{"formula": "ordered Cd0.6Zn0.4S0.8Te0.2", "sg": "R3m, #160", "xc": "PBEsol", "calculated band gap [eV]": 0.24}
{"formula": "GeSbTe glass (atomic ratio Ge:Sb:Te = 8.3:33.3:58.3)", "xc": "r2SCAN+rVV10", "remark": "a learned potential made the glass; its conductivities tend to be high", "Cahill-Pohl minimum thermal conductivity at 300 K [W/(m K)]": 0.24, "Cahill-Pohl minimum thermal conductivity at high temperature [W/(m K)]": 0.24, "longitudinal speed of sound [km/s]": 2.23, "transverse speed of sound [km/s]": 1.18}